DFT results

* As1 B5 P2 Sb2 [R3m, rhombohedral], R3m atomic arrangement with 12% mixed pairs: HSE configurational energy relative to the ordered R3m structure containing 25% unlike pairs 0.296 meV/atom